At the DFT-r2SCAN level, PbFCl-type EuOCl [P4/nmm, no. 129] shows a log moment slope with log volume of 0.09 and a hydrostatic bulk modulus of 67.0 GPa.

According to DFT-r2SCAN, Cu2NiPSe4 [P1] has a log moment slope with log volume of 1.23.

According to DFT-r2SCAN, rhombohedral La3NiRh8 [R-3m, no. 166] has a log moment slope with log volume of 11.9.

At the DFT-r2SCAN level, trigonal VMnCAs [P-3m1, no. 164] shows a log moment slope with log volume of 1.86 and a hydrostatic bulk modulus of 154 GPa.

At the DFT-r2SCAN level, Fe4Pd5 [I4/mmm] shows a log moment slope with log volume of 0.30 and a hydrostatic bulk modulus of 176 GPa.

According to DFT-r2SCAN, rhombohedral La2MgIrO6 [R-3, no. 148] has a log moment slope with log volume of 0.11 and a hydrostatic bulk modulus of 166 GPa.

At the DFT-r2SCAN level, tetragonal Sc4CoPt3 [I4/mmm, no. 139] shows a log moment slope with log volume of 1.01 and a hydrostatic bulk modulus of 133 GPa.

At the DFT-r2SCAN level, CaNb3O8 [Cm] shows a log moment slope with log volume of 0.75 and a hydrostatic bulk modulus of 132 GPa.